Simulation summary

rhombohedral CuO₂ (copper peroxide) (R3̄m) | rev-vdW-DF2 | unit cell volume (hexagonal axes, Z = 3): 89.55 Å³
monoclinic Cu₂MgSrSi₂ (C2/m) | r2SCAN | unit cell volume: 218.9 Å³ | number of atoms in the cell: 12 | volume per atom: 18.24 Å³